| Crystal | Functional | Remark | Result |
|---|---|---|---|
| Ga3PO7(11-20) [R3m] on top of cadmium telluride (110) [F-43m] | r2SCAN+rVV10 | - | interface separation energy 0.922 J/m^2; minimum interfacial distance 2.10 Å; interface dipole potential step ΔV 0.390 eV |
| barium triselenide (100) [P-421m] on top of Sr2SnS4(100) [Ama2] | r2SCAN+rVV10 | - | interface separation energy 0.52 J/m^2; minimum interfacial distance 3.00 Å; interface dipole potential step ΔV 1.07 eV |
| YZn(100) [Pm-3m] on top of CoPt(100) [P4/mmm] | r2SCAN+rVV10 | - | interface separation energy 4.83 J/m^2; minimum interfacial distance 2.71 Å; contact potential across the interface -1.61 eV |
| zinc telluride (110) [F-43m] on top of NaScO2(10-14) [R-3m] | r2SCAN+rVV10 | - | interface separation energy 0.341 J/m^2; minimum interfacial distance 1.96 Å; interface dipole potential step ΔV 1.09 eV |
| R-3 TiNb3O6(10-11) on Fd-3m La2Zr2O7(110) | r2SCAN+rVV10 | - | interface separation energy 1.13 J/m^2; minimum interfacial distance 1.87 Å; interface dipole potential step ΔV 0.884 eV |
| Si3Ge(112) [P-4m2] [diamond structure (110)] on top of CsAgO(110) [I4/m] | r2SCAN+rVV10 | - | interface separation energy 0.62 J/m^2; minimum interfacial distance 1.66 Å; interface dipole potential step ΔV 2.85 eV |
| HgIn(01-12) [R-3m] on top of RbDyS2(10-14) [R-3m] | r2SCAN+rVV10 | this method failed a lab check: work of separation | interface separation energy 0.52 J/m^2 |
| Fm-3m NaF(100) on Fm-3m RbCl(100) | r2SCAN+rVV10 | - | interface separation energy 0.215 J/m^2; minimum interfacial distance 3.10 Å; interface dipole potential step ΔV 0.416 eV |
| R-3m NaInS2(10-14) on Pnnm FeP2(101) | r2SCAN+rVV10 | - | interface separation energy 1.10 J/m^2; minimum interfacial distance 2.15 Å; interface dipole potential step ΔV -1.09 eV |
| Sr3SnO(100) [Pm-3m] on top of YCo5(10-10) [P6/mmm] | r2SCAN+rVV10 | - | interface separation energy 2.24 J/m^2; minimum interfacial distance 2.50 Å; contact potential across the interface -1.49 eV |
| thallium(0001) coating on diplatinum silicide (101) | r2SCAN+rVV10 | - | work of interfacial separation per unit area 1.71 J/m^2; W_ad (capped at 2γ_metal) 0.94 J/m^2; contact angle θ 0 degrees; interfacial distance 2.26 Å |
| Pd3Te2(010) [Cmcm] on top of tungsten(111) [Im-3m], lattice match 4 | r2SCAN+rVV10 | - | interface separation energy 3.63 J/m^2; minimum interfacial distance 2.61 Å; contact potential across the interface 0.488 eV |
| vanadium(110) [Im-3m] on top of yttrium tetraboride (100) [P4/mbm] | r2SCAN+rVV10 | - | interface separation energy 3.46 J/m^2; minimum interfacial distance 2.14 Å; contact potential across the interface 1.12 eV |
| copper(111) [Fm-3m] on top of Cu2SnTe3(101) [Imm2] | r2SCAN+rVV10 | - | interface separation energy 1.57 J/m^2; minimum interfacial distance 2.47 Å; contact potential across the interface 0.573 eV |
| pentamolybdenum trisilicide (110) [I4/mcm] on top of barium magnesium fluoride (010) [Cmc21] | r2SCAN+rVV10 | this method failed a lab check: work of separation | interface separation energy 0.524 J/m^2 |
| I-42d SiO2(001) on P21 HfZrO4(001) [ferroelectric hafnia (100)], fit 2 | r2SCAN+rVV10 | - | interface separation energy 3.18 J/m^2; minimum interfacial distance 1.64 Å; interface dipole potential step ΔV 0.747 eV |
| Cu3Al(001) [Pmmn] on top of vanadium aluminum carbide (0001) [P63/mmc] | r2SCAN+rVV10 | - | interface separation energy 4.27 J/m^2; minimum interfacial distance 2.51 Å; contact potential across the interface -0.07 eV |
| aluminum(100) [Fm-3m] on top of PtSn(10-11) [P63/mmc], lattice match 4 | r2SCAN+rVV10 | - | interface separation energy 2.96 J/m^2; minimum interfacial distance 2.42 Å; contact potential across the interface -0.511 eV |
| AlGaAs2(100) [P-4m2] [zincblende (110)] on top of gadolinium scandate (001) [Pnma] | r2SCAN+rVV10 | - | interface separation energy 2.06 J/m^2; minimum interfacial distance 1.83 Å |
| silver thioarsenate (010) [Pmn21] on top of yttrium oxyfluoride (0001) [R-3m] | r2SCAN+rVV10 | - | interface separation energy 0.362 J/m^2; minimum interfacial distance 2.84 Å; interface dipole potential step ΔV 0.0699 eV |
| diyttrium carbide (0001) [R-3m] on top of copper(II) sulfide (0001) [P63/mmc] | r2SCAN+rVV10 | - | interface separation energy 5.19 J/m^2; minimum interfacial distance 2.74 Å; contact potential across the interface 0.0935 eV |
| zinc selenide (100) [F-43m] on top of K2MgH4(001) [I4/mmm] | r2SCAN+rVV10 | - | interface separation energy 0.72 J/m^2; minimum interfacial distance 1.71 Å; interface dipole potential step ΔV 2.81 eV |
| Fe3Al2Si4(001) [Cmcm] on top of lutetium orthovanadate (100) [I41/amd] | r2SCAN+rVV10 | this method failed a lab check: work of separation | interface separation energy 1.70 J/m^2 |
| BST50(110) [I4mm] [perovskite (100)] on top of barium stannate (100) [Pm-3m] | r2SCAN+rVV10 | - | interface separation energy 2.87 J/m^2; minimum interfacial distance 2.04 Å; interface dipole potential step ΔV -2.06 eV |
| dititanium carbide (110) [Fd-3m] on top of titanium nitride (100) [Fm-3m], lattice match 2 | r2SCAN+rVV10 | - | interface separation energy 2.39 J/m^2; minimum interfacial distance 2.00 Å; contact potential across the interface 0.911 eV |
| aluminum(111) coating on aluminum fluoride (10−10) | r2SCAN+rVV10 | this method failed a lab check: a work of adhesion's change between two substrates | work of interfacial separation per unit area 0.160 J/m^2; W_ad (capped at 2γ_metal) 0.161 J/m^2; contact angle θ 148 degrees |
| sodium bifluoride (01-12) [R-3m] on top of GeAsSe(001) [Pnna] | r2SCAN+rVV10 | - | interface separation energy 0.172 J/m^2; minimum interfacial distance 3.19 Å; interface dipole potential step ΔV -0.0768 eV |
| P63/mmc Hf(10-11) on C2/m Ga4GeO8(001) | r2SCAN+rVV10 | this method failed a lab check: work of separation | interface separation energy 4.08 J/m^2 |
| carbon(100) [Fd-3m] on top of gallium arsenide (100) [F-43m] | r2SCAN+rVV10 | - | interface separation energy 2.93 J/m^2; minimum interfacial distance 2.01 Å |
| aluminum(100) [Fm-3m] on top of potassium tetrafluoroaluminate (001) [P4/mbm] | r2SCAN+rVV10 | this method failed a lab check: work of separation | interface separation energy 0.147 J/m^2 |
| Pnnm Ti2Se(100) on P63mc CdS(11-20) | r2SCAN+rVV10 | this method failed a lab check: work of separation | interface separation energy 2.15 J/m^2 |
| potassium bromide (100) [Fm-3m] on top of sodium fluoride (100) [Fm-3m] | r2SCAN+rVV10 | - | interface separation energy 0.224 J/m^2; minimum interfacial distance 2.84 Å; interface dipole potential step ΔV 0.157 eV |